When SrCa(OH)2Br2 in P3m1 is calculated with r²SCAN, the electron mass (in the ab plane) is 0.38 m_e and the electron mass (along c) is 0.36 m_e.
We ran r2SCAN+rVV10 on triclinic K4CoP2S8 in P-1, No. 2 and found that its Neel temperature is 0.66 K, its mean field temperature is 1.7 K, its Curie Weiss temperature is -1.7 K, its magnon bandwidth is 0.87 meV and its fastest magnon speed is 0.71 km/s.
When triclinic K2FeMo2O8·2H2O in P-1, No. 2 is calculated with r2SCAN+U, the field gradient Vzz (Mo) is -0.95 ×10²¹ V/m², the field gradient's asymmetry (Mo) is 0.85, the quadrupole coupling size (Mo) is 0.505 MHz and the highest NQR line (Mo) is 0.137 MHz.
When monoclinic Au5Si in Cm, No. 8 is calculated with r²SCAN, the mean interband ε2 from 800 to 2500 nm is 53.
We ran r²SCAN on rhombohedral LaMg2Cu2Sn2 in R-3m, No. 166 and found that its interband ε2 (3 eV) is 20 and its interband ε2 (5 eV) is 6.9.
We ran r²SCAN on NiAu14Sn in Amm2 and found that its mean Bader basin volume (Ni) is 12.4 Å³, its mean Bader basin volume (Au) is 17.8 Å³ and its mean Bader basin volume (Sn) is 16.2 Å³.
When Sc2CF2 in R-3m is calculated with r2SCAN+rVV10, the distance to the next valence band is 0.00 eV.
We ran SCAN+rVV10 on orthorhombic SnTe (tin telluride) in Cmcm, No. 63 and found that its density of states within about 0.2 eV of the Fermi level is 0.173 states/eV per atom and its mean Fermi velocity is 6.311 10⁵ m/s.
When tetragonal ordered NaCl0.5Br0.5 in P4/mmm, No. 123 is calculated with GGA-PBEsol, the lowest optical phonon at the zone centre (negative if imaginary) is 63.68 cm⁻¹, the mean electronic relative permittivity is 2.748, the long-wavelength refractive index (mean over directions) is 1.658 and the birefringence (extraordinary less ordinary index) is -0.004.
When Cl on O's site in Y3BiO3 in C2/m (site 4i at 0.06 0 0.19, in the growth that favours it most) is calculated with r2SCAN with HSE06 band edges, the formation energy with Fermi level at valence band top (charge +1) is 1.13 eV, the formation energy with Fermi level at valence band top (charge 0) is 1.32 eV and the formation energy with Fermi level at valence band top (charge -1) is 1.64 eV.
When holes in Rb2CdO2 in Pbcn is calculated with HSE06 with spin–orbit coupling (remark: The holes are so heavy that they may hop rather than move in bands, which the calculation assumes), the Seebeck coefficient at 300 K (doping 1e+18 per cm³) is 762 μV/K, the Seebeck coefficient at 300 K (doping 1e+19 per cm³) is 564 μV/K, the Seebeck coefficient at 300 K (doping 1e+20 per cm³) is 366 μV/K and the Seebeck coefficient at 300 K (doping 1e+21 per cm³) is 175 μV/K.
When trigonal SnP2O6F2 in P-3, No. 147 (at 300 kelvin) is calculated with r2SCAN+rVV10, the lattice thermal conductivity within one 100 nm grain (a) is 4.5 W/(m K), the lattice thermal conductivity within one 100 nm grain (b) is 4.5 W/(m K) and the lattice thermal conductivity within one 100 nm grain (c) is 0.78 W/(m K).
We ran PET-OMat-S (machine-learned potential) on tetragonal Ba8PbGeP2 in P4/mmm, No. 123 ((1+1) SL) and found that its elastic constant C44 is 3.51 GPa, its Poisson's ratio (Hill average) is 0.354, its longitudinal speed of sound in a polycrystal is 2.633 km/s, its transverse speed of sound in a polycrystal is 1.253 km/s and its elastic Debye temperature is 119.8 K.
When monoclinic CmPO4 in P21/c, No. 14 is calculated with r²SCAN, the nearest neighbours (P–O) is 1.53 Å and the nearest neighbours (Cm–O) is 2.42 Å.
When triclinic ZnTlAlSe3Te in P1, No. 1 is calculated with r²SCAN, the volume is 28 Å³/atom.
When monoclinic BaLa5Te6 in C2/m, No. 12 is calculated with r2SCAN+rVV10, the plasma frequency is 3.73 eV, the rms Fermi velocity is 5.52 ×10⁵ m/s, the resistivity times mean free path is 20.6 ×10⁻¹⁶ Ω m², the lowest plasma frequency is 3.53 eV, the highest plasma frequency is 4.03 eV and the resistivity times mean free path along best axis is 17.9 ×10⁻¹⁶ Ω m².
We ran r²SCAN on K2TlRh3F12 in R-3m and found that its electron density of states mass is 15 m_e, its effective density of conduction states at 300 K is 1.5e+21 per cm³, its distance to the next conduction band is 0.00 eV, its hole mass is 8.3 m_e, its hole density of states mass is 13 m_e and its effective density of valence states at 300 K is 1.2e+21 per cm³.
When tetragonal Cd4TeSeS2 in I-42m, No. 121 is calculated with r2SCAN+rVV10, the rms displacement at 298 K (Cd, c) is 0.145 Å, the rms displacement at 298 K (Cd, perpendicular to c) is 0.144 Å, the rms displacement at 298 K (Te, c) is 0.125 Å, the rms displacement at 298 K (Te, perpendicular to c) is 0.129 Å, the rms displacement at 298 K (Se, c) is 0.121 Å and the rms displacement at 298 K (Se, perpendicular to c) is 0.130 Å.
We ran r2SCAN+U on monoclinic Fe(TeO3)F in P21/c, No. 14 (at 600 kelvin) and found that its lattice thermal conductivity within one 100 nm grain (a) is 2.2 W/(m K), its lattice thermal conductivity within one 100 nm grain (b) is 1.8 W/(m K) and its lattice thermal conductivity within one 100 nm grain (c) is 2.2 W/(m K).
We ran GGA-PBEsol on monoclinic FrRbAg2Te2 in C2/m, No. 12 and found that its calculated band gap is 0.4 eV.
We ran GW (G0W0 from HSE06) on monoclinic Bi2IrO6 in Pc, No. 7 and found that its quasiparticle weight at valence top is 0.73 and its quasiparticle weight at conduction bottom is 0.73.
We ran a fit to the RPA's screening (on r2SCAN's bands) on BaTiF6 in R-3m and found that its inverse range of the screening is 1.43 Å⁻¹.
When ScCo6Ge6 in P-62m is calculated with r²SCAN, the net magnetic moment is 0.0 μB/atom.
We ran r2SCAN+U on orthorhombic Y3FeO6 in Cmc21, No. 36 and found that its shear modulus is 65.9 GPa, its Young's modulus is 172 GPa, its Poisson ratio is 0.31, its density is 5.22 g/cm³, its hydrostatic bulk modulus is 147 GPa and its universal anisotropy index is 0.48.
When trigonal ordered CrSe1.5S0.5 in P3m1, No. 156 is calculated with r2SCAN+rVV10, the vibrational free energy (50 K) is 38 meV/atom, the vibrational free energy (100 K) is 36 meV/atom, the vibrational free energy (200 K) is 21 meV/atom, the vibrational free energy (298 K) is -5 meV/atom, the vibrational free energy (600 K) is -124 meV/atom and the vibrational free energy (1000 K) is -340 meV/atom.
When trigonal YbMg2Bi2 in P-3m1, No. 164 is calculated with r2SCAN+rVV10, the permittivity at 633 nm (ε1) is 15 and the permittivity at 633 nm (ε2) is 3.0.
We ran HSE06 on orthorhombic BaCaAuN in Cmcm, No. 63 and found that its calculated band gap is 0.0 eV.
We ran r²SCAN on Ag2PS3 in Imm2 and found that its formation energy is -0.2 eV/atom.
We ran r2SCAN+rVV10 on K3NaNp2S6 in C2/m and found that its net magnetic moment is 0.0 μB/atom.
When hexagonal SrPdGa in P-6m2, No. 187 is calculated with r²SCAN, the electrons per atom (filled shells, Pd 4d) is 9.4, the band centre from the Fermi level (filled shells, Pd 4d) is -3.15 eV, the electrons per atom (filled shells, Ga 4s) is 1.5, the band centre from the Fermi level (filled shells, Ga 4s) is -6.30 eV, the electrons per atom (filled shells, Ga 4p) is 2.4 and the band centre from the Fermi level (filled shells, Ga 4p) is -2.10 eV.
We ran r²SCAN on tetragonal LiMgPtAl in P4/nmm, No. 129 and found that its density is 6.98 g/cm³, its energy above competing phases is -14 meV/atom, its cohesive energy is 3.93 eV/atom and its states at Fermi level is 0.28 per eV per atom.
We ran HSE06 on Hg2SnSiBi4 in I-4 and found that its volume is 36 Å³/atom.